barium orthoborate (Ba3(BO3)2) (space group #58) by r2SCAN meta-GGA -> B0 69 GPa
C5H9CdClN2S3 (space group P-1) by r²SCAN+rVV10 -> elastic modulus c11 21.5 GPa, elastic modulus c12 15.3 GPa, elastic modulus c13 9.8 GPa, elastic modulus c22 30.0 GPa, elastic modulus c23 7.8 GPa, elastic modulus c33 21.5 GPa